Calculated properties

[PBEsol] TiGa6AlAs8 in P1, middle pair: pair interaction energy (negative = attractive) = -0.125 eV
[r2SCANh] Zn6AgTi7O21 in R3, far pair (remark: doubtful: it includes the strain energy of another functional's geometry): pair interaction energy (negative = attractive) = -0.625 eV